Q: What does r2SCAN+rVV10 shifted to the HSE06 gap give for Ge2SeS (space group Pmc21)?
A: The calculated optical absorption onset relative to E$_g$ is 0.46 eV, the direct optical absorption onset E$_{onset}$ at 10 μm⁻¹ is 2.27 eV, the direct-transition absorption coefficient α(589 nm) is 3.0 per μm and the ideal solar cell efficiency for a 0.5 μm thick absorber with direct absorption only is 19.2 %.

Q: What does r2SCAN+rVV10 with HSE06 band edges give for I-4 Ti3Ge(110) on F-43m CdTe(110) (remark: this method failed a lab check: a barrier's change between two metals on one substrate)?
A: The barrier height Φ$_{Bn}$ is 0.19 eV and the barrier height Φ$_{Bp}$ is 1.10 eV.

Task: estimate the r2SCAN + SOC result for electrons in Y3ScO6 (space group Cmc21).
Answer: absolute Seebeck coefficient S(T = 900 K) at doping level N = 1e+18 cm⁻³ -770 μV K⁻¹, absolute Seebeck coefficient S(T = 900 K) at doping level N = 1e+19 cm⁻³ -572 μV K⁻¹, absolute Seebeck coefficient S(T = 900 K) at doping level N = 1e+20 cm⁻³ -374 μV K⁻¹ and absolute Seebeck coefficient S(T = 900 K) at doping level N = 1e+21 cm⁻³ -174 μV K⁻¹

Q: What does rev-vdW-DF2 give for anglesite (lead sulphate) (space group Pnma)?
A: The mean atomic volume is 13.4 A^3/atom.

Q: What does DFT (r2SCAN) give for PtO(PO$_4$) (space group C2/c)?
A: The Pt-5d N(E$_F$) per eV per Pt atom is 0.48, the P-3p N(E$_F$) per eV per P atom is 0.005 and the O-2p N(E$_F$) per eV per O atom is 0.20.

Task: estimate the r2SCAN+rVV10 result for MgAl$_2$Te$_4$ (space group I-42m).
Answer: one-dimensional rms displacement of Mg atoms at 0 K 0.062 Å, one-dimensional rms displacement of Al atoms at 0 K 0.055 Å and one-dimensional rms displacement of Te atoms at 0 K 0.042 Å

Task: estimate the hybrid DFT (HSE06) result for HfZrMoRh (space group P4mm) (under 6 GPa pressure).
Answer: lowest ω$_{opt}$(Γ) (< 0 if imaginary) 91.30 cm⁻¹

Q: What does r2SCAN+rVV10 give for Cs6PbSe4 (space group P63mc) (remark: without LO-TO splitting)?
A: The highest optical phonon frequency at Γ is 144 cm⁻¹.

Q: What does DFT (r2SCAN) give for FeZn$_7$ (space group Fm-3m)?
A: The mean Bader atomic volume of iron is 13.2 Å³ and the mean Bader atomic volume of zinc is 13.6 Å³.

Task: estimate the DFT (r2SCAN) result for Fe$_2$Al$_3$Si (space group Fd-3m).
Answer: DOS within ~0.4 eV of E$_F$ 0.532 states/eV per atom

Task: estimate the r2SCAN+rVV10 result for BeAlZr2Te2 (space group Amm2).
Answer: net spin moment 0.00 μB per atom

Q: What does r2SCAN with HSE06 band edges give for the $\mathrm{Cu_{Be}}$ defect in BeSeO$_3$·H$_2$O (space group P2$_1$2$_1$2$_1$) (defect formation energy minimized over growth conditions)?
A: The charge-state +1 formation energy (E$_F$ at the VB maximum) is -0.15 eV, the charge-state 0 formation energy (E$_F$ at the VB maximum) is 0.88 eV, the charge-state -1 formation energy (E$_F$ at the VB maximum) is 4.39 eV and the charge-state -2 formation energy (E$_F$ at the VB maximum) is 9.34 eV.

Q: What does DFT (r2SCAN) give for the neutral $\mathrm{V_{Zn}}$ defect in Ca$_4$Cu$_3$Zn (space group Pmm2) (32-atom supercell)?
A: The DOS within ~0.4 eV of E$_F$ is 0.593 states/eV per atom.

Task: estimate the hybrid DFT (HSE06) result for CsAuPaTe3 (space group Cmcm).
Answer: calculated E$_g$^dir 1.70 eV

Q: What does DFT (r2SCAN) give for double perovskite Sr$_2$ScTaO$_6$ (space group P2$_1$/c) (at a temperature of 300 K)?
A: The κ$_L$,a is 3.2 W/(m K), the lattice thermal conductivity along the b axis is 3.5 W/(m K) and the phonon thermal conductivity parallel to c is 3.3 W/(m K).

Task: estimate the r2SCAN+U result for chromium(III) tantalate (CrTaO$_4$) (space group P2$_1$/c).
Answer: abs(m$_{spin}$) on Cr (SOC) 2.46 μB

Q: What does DFT (r2SCAN) give for LiMgAl3H12 (space group P21/c)?
A: The strongest IR peak position is 654 cm⁻¹, the integrated molar absorption coefficient of the strongest IR band is 1912 km/mol, the total IR intensity is 20494 km/mol and the max. polar LO freq. is 2024 cm⁻¹.

Q: What does DFT (r2SCAN) give for La2Mg16Pd (space group R3m)?
A: The bulk modulus B$_0$ is 42 GPa.

Task: estimate the r2SCAN + SOC result for holes in Zn(IO3)2 (space group P21).
Answer: (PF/τ)_max (300 K) 11 ×10¹⁰ W/(m K² s), (PF/τ)_max (600 K) 15 ×10¹⁰ W/(m K² s) and (PF/τ)_max (900 K) 16 ×10¹⁰ W/(m K² s)

Task: estimate the DFT (r2SCAN) result for Mn$_4$CoGaN$_2$ (space group P-6m2).
Answer: gallium 4p occupation number per atom 2.4, occupied Ga 4p band centre relative to E$_F$ -4.10 eV, nitrogen 2p occupation number per atom 4.3 and occupied N 2p band centre relative to E$_F$ -5.73 eV

Task: estimate the DFT (r2SCAN) result for Mg$_2$Zn$_3$STe$_4$ (space group R3m) ((11-20) biaxial strain, ε$_∥$ = +1.5%, ε$_⊥$ = 0).
Answer: average distance from each atom to its closest neighbor 2.620 Å, minimum first-shell distance around S 2.477 Å and maximum first-shell bond length around sulfur 2.608 Å

Task: estimate the DFT (r2SCAN) result for Pt$_6$CuZn$_{10}$ (space group P-31m).
Answer: maximum ρλ over the transport axes 13.4 ×10⁻¹⁶ Ω m²

Q: What does HSE06 + SOC give for YInSeS (space group P-6m2)?
A: The intrinsic S at 600 K is 528 μV K⁻¹ and the intrinsic S at 900 K is 378 μV K⁻¹.

Task: estimate the rVV10 result for C12H4I4Se2S4 (space group P-1) (at 8 GPa).
Answer: mean atomic volume 14.3 A^3/atom